{"compound": "SrNiGe2", "space_group": "Cmcm", "method": "r2SCAN meta-GGA", "constant-volume heat capacity at 50 K [J/(mol K)]": 32.8, "constant-volume heat capacity at 100 K [J/(mol K)]": 69.2, "constant-volume heat capacity at 200 K [J/(mol K)]": 90.4, "constant-volume heat capacity at 298 K [J/(mol K)]": 95.2, "constant-volume heat capacity at 600 K [J/(mol K)]": 98.8, "constant-volume heat capacity at 1000 K [J/(mol K)]": 99.2}
{"compound": "SrLaCrO4", "space_group": "I4mm", "method": "r2SCAN+U", "vib. entropy (50 K) [J/(mol K)]": 9.8, "vib. entropy (100 K) [J/(mol K)]": 39.9, "vib. entropy (200 K) [J/(mol K)]": 103.6, "vib. entropy (298 K) [J/(mol K)]": 155.4, "vib. entropy (600 K) [J/(mol K)]": 264.6, "vib. entropy (1000 K) [J/(mol K)]": 350.0}
{"compound": "WAl4", "space_group": "Cm", "method": "r2SCAN meta-GGA", "constant-volume heat capacity at 50 K [J/(mol K)]": 17.0, "constant-volume heat capacity at 100 K [J/(mol K)]": 53.5, "constant-volume heat capacity at 200 K [J/(mol K)]": 95.0, "constant-volume heat capacity at 298 K [J/(mol K)]": 109.5, "constant-volume heat capacity at 600 K [J/(mol K)]": 120.5, "constant-volume heat capacity at 1000 K [J/(mol K)]": 123.0}
{"compound": "Sc2Mo2C3", "space_group": "C2/m", "method": "r2SCAN meta-GGA", "E_hull [meV/atom]": 0.0, "cohesive energy [eV atom⁻¹]": 6.55, "electronic density of states at the Fermi level N(E_F) [per eV per atom]": 0.32, "unrenormalized Sommerfeld coefficient γ_0 [mJ/(mol K²)]": 5.32, "density [g/cc]": 5.79}
{"compound": "Lu2NS", "space_group": "P63/mmc", "method": "r2SCAN meta-GGA", "E_hull [meV/atom]": 16, "cohesive energy [eV atom⁻¹]": 6.15, "electronic density of states at the Fermi level N(E_F) [per eV per atom]": 0.33, "unrenormalized Sommerfeld coefficient γ_0 [mJ/(mol K²)]": 3.12, "density [g/cc]": 10.12}
{"compound": "Pd15In4Bi", "space_group": "P4/mmm", "method": "r2SCAN meta-GGA", "E_hull [meV/atom]": 21, "cohesive energy [eV atom⁻¹]": 4.10, "electronic density of states at the Fermi level N(E_F) [per eV per atom]": 0.62, "unrenormalized Sommerfeld coefficient γ_0 [mJ/(mol K²)]": 29.4, "density [g/cc]": 11.59, "formation energy per atom including spin-orbit coupling [eV atom⁻¹]": -0.422}
{"compound": "Fe–Si–B glass (76 at.% Fe, 13 at.% Si and 11 at.% B)", "method": "r2SCAN meta-GGA", "remark": "a learned potential made the glass", "phonon entropy S_ph (T = 300 K) [k_B per atom]": 3.08, "ZPVE [meV/atom]": 46.4}
{"compound": "BaSn2", "space_group": "P-3m1", "method": "r2SCAN meta-GGA", "constant-volume heat capacity at 50 K [J/(mol K)]": 42.6, "constant-volume heat capacity at 100 K [J/(mol K)]": 63.3, "constant-volume heat capacity at 200 K [J/(mol K)]": 71.7, "constant-volume heat capacity at 298 K [J/(mol K)]": 73.2, "constant-volume heat capacity at 600 K [J/(mol K)]": 74.4, "constant-volume heat capacity at 1000 K [J/(mol K)]": 74.7}
{"compound": "ZrPt2Ag", "space_group": "P4/mmm", "method": "r2SCAN meta-GGA", "E_hull [meV/atom]": 75, "cohesive energy [eV atom⁻¹]": 5.77, "electronic density of states at the Fermi level N(E_F) [per eV per atom]": 0.27, "unrenormalized Sommerfeld coefficient γ_0 [mJ/(mol K²)]": 2.52, "density [g/cc]": 14.2, "formation energy per atom including spin-orbit coupling [eV atom⁻¹]": -0.761}
{"compound": "Ta2VAlN2", "space_group": "P4/nmm", "method": "PBEsol+DMFT", "γ_el [mJ/(mol K²)]": 7.212}
{"compound": "KSmPdO3", "space_group": "C2/m", "method": "r2SCAN meta-GGA", "vib. entropy (50 K) [J/(mol K)]": 12.6, "vib. entropy (100 K) [J/(mol K)]": 45.0, "vib. entropy (200 K) [J/(mol K)]": 106.8, "vib. entropy (298 K) [J/(mol K)]": 154.2, "vib. entropy (600 K) [J/(mol K)]": 249.0, "vib. entropy (1000 K) [J/(mol K)]": 323.4}
{"compound": "CaPdZnSi2", "space_group": "I-4m2", "method": "r2SCAN meta-GGA", "E_hull [meV/atom]": 0.0, "cohesive energy [eV atom⁻¹]": 4.01, "electronic density of states at the Fermi level N(E_F) [per eV per atom]": 0.27, "unrenormalized Sommerfeld coefficient γ_0 [mJ/(mol K²)]": 3.15, "density [g/cc]": 5.14}
{"compound": "VTiNbS6", "space_group": "Cm", "method": "PBEsol+DMFT", "γ_el [mJ/(mol K²)]": 23.688}
{"compound": "NiScF6", "space_group": "R-3", "method": "r2SCAN+U", "vib. entropy (50 K) [J/(mol K)]": 11.2, "vib. entropy (100 K) [J/(mol K)]": 45.6, "vib. entropy (200 K) [J/(mol K)]": 120.8, "vib. entropy (298 K) [J/(mol K)]": 181.6, "vib. entropy (600 K) [J/(mol K)]": 308.0, "vib. entropy (1000 K) [J/(mol K)]": 406.4}
{"compound": "CsHIF7", "space_group": "P-1", "method": "r2SCAN meta-GGA", "vib. entropy (50 K) [J/(mol K)]": 62, "vib. entropy (100 K) [J/(mol K)]": 131, "vib. entropy (200 K) [J/(mol K)]": 233, "vib. entropy (298 K) [J/(mol K)]": 307, "vib. entropy (600 K) [J/(mol K)]": 457, "vib. entropy (1000 K) [J/(mol K)]": 576}
{"compound": "SrPt3Zn2", "space_group": "P6/mmm", "method": "r2SCAN meta-GGA", "E_hull [meV/atom]": 0.0, "cohesive energy [eV atom⁻¹]": 4.46, "electronic density of states at the Fermi level N(E_F) [per eV per atom]": 0.33, "unrenormalized Sommerfeld coefficient γ_0 [mJ/(mol K²)]": 4.74, "density [g/cc]": 12.27, "formation energy per atom including spin-orbit coupling [eV atom⁻¹]": -0.799}
{"compound": "NdPO4", "space_group": "P21/c", "method": "r2SCAN meta-GGA", "vib. entropy (50 K) [J/(mol K)]": 6.6, "vib. entropy (100 K) [J/(mol K)]": 27.0, "vib. entropy (200 K) [J/(mol K)]": 69.0, "vib. entropy (298 K) [J/(mol K)]": 105.0, "vib. entropy (600 K) [J/(mol K)]": 186.6, "vib. entropy (1000 K) [J/(mol K)]": 256.2}
{"compound": "Sc6GeC2S3", "space_group": "C2/m", "method": "r2SCAN meta-GGA", "E_hull [meV/atom]": 69, "cohesive energy [eV atom⁻¹]": 5.83, "electronic density of states at the Fermi level N(E_F) [per eV per atom]": 0.12, "unrenormalized Sommerfeld coefficient γ_0 [mJ/(mol K²)]": 3.4, "density [g/cc]": 3.83}
{"compound": "SnTeSe4", "space_group": "C2/m", "method": "r2SCAN+rVV10", "vib. entropy (50 K) [J/(mol K)]": 38.4, "vib. entropy (100 K) [J/(mol K)]": 100.2, "vib. entropy (200 K) [J/(mol K)]": 189.0, "vib. entropy (298 K) [J/(mol K)]": 246.0, "vib. entropy (600 K) [J/(mol K)]": 348.6, "vib. entropy (1000 K) [J/(mol K)]": 424.8}
{"compound": "NbHfCN", "space_group": "I-4m2", "method": "PBEsol+DMFT", "γ_el [mJ/(mol K²)]": 2.736}
{"compound": "Pd5Se8", "space_group": "F-43m", "method": "r2SCAN meta-GGA", "vib. entropy (50 K) [J/(mol K)]": 53, "vib. entropy (100 K) [J/(mol K)]": 162, "vib. entropy (200 K) [J/(mol K)]": 339, "vib. entropy (298 K) [J/(mol K)]": 459, "vib. entropy (600 K) [J/(mol K)]": 680, "vib. entropy (1000 K) [J/(mol K)]": 844}
{"compound": "Ag2Au4In3", "space_group": "C2/m", "method": "r2SCAN meta-GGA", "E_hull [meV/atom]": 55, "cohesive energy [eV atom⁻¹]": 3.11, "electronic density of states at the Fermi level N(E_F) [per eV per atom]": 0.27, "unrenormalized Sommerfeld coefficient γ_0 [mJ/(mol K²)]": 5.67, "density [g/cc]": 12.44, "formation energy per atom including spin-orbit coupling [eV atom⁻¹]": -0.157}
{"compound": "DyRuAsO", "space_group": "P4/nmm", "method": "r2SCAN meta-GGA", "E_hull [meV/atom]": 0.0, "electronic density of states at the Fermi level N(E_F) [per eV per atom]": 0.23, "unrenormalized Sommerfeld coefficient γ_0 [mJ/(mol K²)]": 2.20, "density [g/cc]": 9.07}
{"compound": "Ge–As–Sb–Se glass (26 at.% Ge, 17 at.% As, 13 at.% Sb and 44 at.% Se)", "method": "r2SCAN+rVV10", "remark": "a learned potential made the glass", "phonon entropy S_ph (T = 300 K) [k_B per atom]": 4.88, "ZPVE [meV/atom]": 26.4}